{"compound": "Pd4Pt2B", "space_group": "Fddd", "method": "DFT (r2SCAN)", "mean Bader charge on palladium atoms [e]": 0.00, "mean Bader charge on platinum atoms [e]": -0.29, "mean Bader charge on boron atoms [e]": 0.57}
{"compound": "Sc2RhAl3", "space_group": "P6_3/mmc, hexagonal", "method": "DFT (r2SCAN)", "bulk modulus B0 [GPa]": 119}
{"compound": "tantalum trisulfide", "space_group": "P2_1/m, monoclinic", "method": "r2SCAN+rVV10 shifted to the HSE06 gap", "long-wavelength index of refraction": 3.68, "high-frequency dielectric constant ε∞": 13.6, "real part of the complex refractive index at 589 nm": 4.10, "Δn (long-wavelength limit)": 1.136, "birefringence (λ = 589 nm)": 1.916, "lowest photon energy with direct absorption coefficient α_dir ≥ 1 μm⁻¹ [eV]": 0.88}
{"compound": "BaCu2Te2", "space_group": "Pnma, orthorhombic", "method": "r2SCAN+rVV10", "5p orbital population per Ba atom (occupied states)": 6.0, "occupied Ba 5p band center relative to the valence band maximum [eV]": -14.05, "3d orbital population per Cu atom (occupied states)": 9.9, "occupied Cu 3d band center relative to the valence band maximum [eV]": -2.71, "5s orbital population per Te atom (occupied states)": 1.8, "occupied Te 5s band center relative to the valence band maximum [eV]": -11.78}
{"compound": "Li3MnNb4O12", "space_group": "P1, triclinic", "method": "DFT (r2SCAN)", "ΔHf [eV/atom]": -2.69}
{"compound": "Ag2MgSiSe3S", "space_group": "Cm", "system": "Al on Si's site, in the growth that favours it most", "method": "r2SCAN with HSE06 band edges", "defect formation energy at mid-gap [eV]": -0.01}
{"compound": "NaTaSiO5", "space_group": "C2/c, monoclinic", "method": "DFT (r2SCAN)", "energy separation between the two highest valence bands [eV]": 0.00}
{"compound": "KHg2InS4", "space_group": "I222, orthorhombic", "method": "r2SCAN+rVV10", "volume per atom [Å³/atom]": 26.7}
{"compound": "InGa2N3", "space_group": "Cmc2_1, orthorhombic", "system": "vacancy on the Ga sublattice (V_Ga)", "method": "hybrid DFT (HSE06)", "remark": "further charges may be stable", "(+3/+2) defect level above the top of the valence band [eV]": 0.62, "(+3/+2) defect level below the bottom of the conduction band [eV]": 1.54, "(+2/+1) defect level above the top of the valence band [eV]": 1.12, "(+2/+1) defect level below the bottom of the conduction band [eV]": 1.04, "(+1/−1) defect level above the top of the valence band [eV]": 1.54, "(+1/−1) defect level below the bottom of the conduction band [eV]": 0.63}
{"compound": "RbLiWO4", "space_group": "I-4, tetragonal", "system": "-3.6% uniaxial strain along [001], other dimensions held", "method": "r2SCAN0", "calculated direct band gap [eV]": 7.760, "strain-induced change in total energy [meV atom⁻¹]": 2.448, "axial stress under uniaxial loading (tensile positive) [GPa]": -1.277}
{"compound": "iron dititanate", "space_group": "Cmcm, orthorhombic", "system": "at 300 K", "method": "r2SCAN+U", "median mean free path (MFP) of heat-conducting phonons [nm]": 54, "median group velocity of heat-carrying phonons [km/s]": 3.7, "median lifetime of heat-carrying phonons [ps]": 11}
{"compound": "Ca2SnS4", "space_group": "P21/m", "experimental value": "Ca2SnS4 (orthorhombic): band gap = 2.32 eV", "method": "TASK", "calculated band-gap energy [eV]": 1.20}
{"compound": "HgCdTe2", "space_group": "Cm, monoclinic", "method": "HSE06 with spin–orbit coupling", "smallest eigenvalue of the σ/τ tensor at zero doping and 300 K [×10¹⁸ per Ω m s]": 0.00014, "smallest eigenvalue of the σ/τ tensor at zero doping and 600 K [×10¹⁸ per Ω m s]": 0.032, "smallest eigenvalue of the σ/τ tensor at zero doping and 900 K [×10¹⁸ per Ω m s]": 0.23}
{"compound": "ScHfGe4", "space_group": "Amm2, orthorhombic", "method": "DFT (r2SCAN)", "principal component of the electric field gradient at the scandium site [×10²¹ V/m²]": -0.76, "Sc quadrupolar asymmetry parameter ηQ": 0.81, "absolute value of eQV_zz/h at the scandium nucleus [MHz]": 4.04, "max. NQR freq. (Sc) [MHz]": 0.806, "principal component of the electric field gradient at the hafnium site [×10²¹ V/m²]": -3.29, "Hf quadrupolar asymmetry parameter ηQ": 0.29}
{"compound": "Ga5P3Se3", "space_group": "Pm, monoclinic", "system": "Te on the Se site (Te_Se) (2-fold site), 1 in 9", "method": "hybrid DFT (HSE06)", "calculated widest band gap in the vicinity of the Fermi level [eV]": 1.105, "calculated electronic gap between occupied and empty levels [eV]": 1.105}
{"compound": "PaOs2Si2 (001) surface", "space_group": "I4/mmm, tetragonal", "method": "RPBE", "H adsorption energy (RPBE) [eV]": -0.32}
{"compound": "Ta3W", "space_group": "P4/mmm, tetragonal", "method": "BLYP", "near-Fermi-level density of states (DOS, window half-width ≈ 0.2 eV) [states/eV per atom]": 1.156, "mean carrier speed at the Fermi energy [10⁵ m/s]": 5.440}
{"compound": "Y4Fe3IrSi4", "space_group": "P-4m2", "system": "193Ir Mössbauer spectrum", "method": "DFT (r2SCAN)", "iridium isomer shift referenced to metallic iridium [mm/s]": 0.72}
{"compound": "Ti4GaC2Bi", "space_group": "P-6m2, hexagonal", "method": "DFT (r2SCAN)", "mean Bader charge on titanium atoms [e]": 1.50, "mean Bader charge on gallium atoms [e]": -0.95, "mean Bader charge on carbon atoms [e]": -2.12, "mean Bader charge on bismuth atoms [e]": -0.79}
{"compound": "Sr2NiSbN", "space_group": "P4/mmm, tetragonal", "method": "DFT (r2SCAN)", "Ni–N nearest-neighbor distance [Å]": 1.77, "Sr–N nearest-neighbor distance [Å]": 2.85, "Sr–Sb nearest-neighbor distance [Å]": 3.35}
{"compound": "GaAlTe3", "space_group": "Cc, monoclinic", "method": "r2SCAN's bands fitted to HSE06's (with spin-orbit coupling)", "bandgap of the input band structure (HSE06 with SOC) [eV]": 1.23}
{"compound": "SrNb2O5", "space_group": "Amm2", "method": "DFT (r2SCAN)", "ΔHf [eV/atom]": -2.98}
{"compound": "Al2VS4", "space_group": "C2/m", "method": "DFT (r2SCAN)", "energy above the ground-state hull [meV atom⁻¹]": 20, "crystal binding energy relative to isolated atoms [eV/atom]": 4.63, "ρ [g/cm^3]": 3.21}
{"compound": "ZrOTe", "space_group": "P4/nmm, tetragonal", "method": "hybrid DFT (HSE06)", "volume per atom [Å³/atom]": 20.8}